Simulation summary

compound	space group	system	functional	lattice thermal conductivity κL for 100 nm grains [W/m-K]	thermal diffusivity of the lattice [mm²/s]	CV [MJ/(m³ K)]
MgSeO3·2H2O	P2_1/c	at 300 K	r2SCAN meta-GGA	2.2	1.1	2.46